First-principles data

* Rb3Ag2CaF9 (P-3m1): r2SCAN convex hull distance ΔE_hull 27 meV atom⁻¹, energy of cohesion 3.79 eV per atom, density ρ 4.46 g cm⁻³
* Cs2RbLaBr6 (P21/c): r²SCAN + spin-orbit coupling VB spin splitting 0.00 meV, spin-splitting parameter α of the valence band 0.00 eV Å, conduction-band spin splitting 0.00 meV, spin-splitting coefficient α_CB 0.00 eV Å
* theta-aluminum oxide, N-vacancy pair (N_O–V_Al): r2SCAN (remark: N_O–v_Al can rearrange into a lower defect) metastable (0/−) acceptor level above the valence band 2.07 eV, metastable (−/2−) double acceptor level above the valence band 1.40 eV
* Mg2CdSeS2 (Cmc21): r²SCAN+rVV10 Mg RMS displacement per axis at 298 K 0.120 angstrom, Cd RMS displacement per axis at 298 K 0.133 angstrom, Se RMS displacement per axis at 298 K 0.117 angstrom, S RMS displacement per axis at 298 K 0.113 angstrom
* Hf2CAs (P63/mmc): r2SCAN bulk modulus B_0 181 GPa
* cesium potassium zirconium fluoride Cs2KZrF6 (R-3): r2SCAN convex hull distance ΔE_hull 42 meV atom⁻¹, energy of cohesion 4.64 eV per atom, density ρ 4.18 g cm⁻³
* CuGeP2, thin (110)-oriented layer, thickness ≈ 8 Å, indices referred to the ordered cell, Sb substituted for the outermost P: PBEsol mean nearest-neighbor separation 2.279 angstrom, height difference Δz between the highest and lowest atoms 6.937 angstrom, shortest interatomic distance between a substituted site and the remainder of the film 2.527 angstrom
* AgC3O2N4H3 (P-1): r²SCAN+rVV10 stiffness matrix element C24 3.3 GPa, stiffness matrix element C25 -6.7 GPa, stiffness matrix element C26 -7.9 GPa, stiffness matrix element C34 5.1 GPa, stiffness matrix element C35 3.2 GPa, stiffness matrix element C36 -4.9 GPa